## HfTi3Ge2 in I4mm
r2SCAN results
unit cell volume (12 atoms): 203.4 Å³
volume per atom: 16.95 Å³

## BaFe2N2 in Ibam
r2SCAN results
unit cell volume (20 atoms): 357.2 Å³
volume per atom: 17.86 Å³

## CaSrZnN2 in I4mm
r2SCAN results
unit-cell volume: 176.9 Å³
number of formula units Z: 2
volume per atom: 17.69 Å³

## LaI2F in P63/mmc
r2SCAN+rVV10 results
unit cell volume (8 atoms): 249.1 Å³

## BaZn5 in P6/mmm
r2SCAN results
unit cell volume: 118.0 Å³
number of atoms in the cell: 6

## TaWB8 in R3m
r2SCAN results
cell volume (hexagonal axes, 30 atoms): 246.9 Å³

## GaGeO3 in P-31m
HSE06 results
unit cell volume (10 atoms): 124.5 Å³

## Na2TlInBr4 in P-1
PBEsol results
volume of the conventional unit cell: 495.3 Å³
number of atoms in the cell: 16

## FeIrO4 in P21/c
r2SCAN+U results
volume of the conventional unit cell (Z = 2): 127.0 Å³

## 2H-TaS2 in P63/mmc
PBE+D3(BJ) results
unit cell volume: 110.5 Å³
number of formula units Z: 2
volume per atom: 18.42 Å³

## BaAl4 in I4/mmm
PBE+D3(BJ) results
unit cell volume (10 atoms): 228.6 Å³

## AgZn3 in P-4m2
r2SCAN results
cell volume (12 atoms): 178.1 Å³

## Hf2TiSe6 in R-3
rVV10 results
unit cell volume (hexagonal axes): 667.1 Å³
number of atoms in the cell: 27
volume per atom: 24.71 Å³

## LiScSSe in Cc
PBEsol results
unit cell volume (16 atoms): 384.0 Å³
volume per atom: 24.00 Å³

## SnTeO5 in C2/c
r2SCAN+rVV10 results
unit cell volume (Z = 4): 421.9 Å³
volume per atom: 15.07 Å³

## CaO2 in I4/mmm
r2SCAN results
volume of the unit cell (Z = 2): 71.94 Å³